Simulation summary

hafnium zirconium ruthenium nitride (Hf3Zr3RuN7) in I4mm by DFT-PBE => volume of the unit cell 327.3 Å³, number of atoms in the cell 28, volume per atom 11.69 Å³
CoCu11 intermetallic in C2/m by r2SCAN+rVV10 => volume of the unit cell (Z = 2) 271.8 Å³
scandium gallium tungsten oxide (Sc3Ga3WO12) in R3 by DFT-PBEsol => volume of the unit cell (hexagonal axes) 613.2 Å³, number of atoms in the cell 57
C25H34O3 in P1 by r2SCAN+rVV10 => volume of the unit cell (62 atoms) 510.3 Å³
Be4Te3Se in Amm2 by DFT-r2SCAN => volume of the unit cell 356.1 Å³, number of formula units Z 2
NaSH in P4/nmm by PBE+D3(BJ) => volume of the unit cell (6 atoms) 107.2 Å³
scandium aluminum silicide (ScAlSi) in P-6m2 by DFT-r2SCAN => volume of the unit cell 53.29 Å³, number of formula units Z 1
La2S3 in Pnma by DFT (LDA) => volume of the unit cell 476.6 Å³, number of formula units Z 4
CdSnO2 in P4/nmm by vdW-DF-cx => volume of the unit cell (8 atoms) 128.7 Å³
lanthanum lutetium beryllium sulfide (La3LuBeS7) in P63 by DFT-r2SCAN => volume of the unit cell 568.3 Å³, number of formula units Z 2
vanadium niobium nitride (VNbN2) in P-6m2 by PET-OMat-S (machine-learned potential) => volume of the unit cell 39.18 Å³, number of formula units Z 1
Nb2CN in Imm2 by PET-OMAD-S (machine-learned potential) => volume of the unit cell 87.67 Å³, number of atoms in the cell 8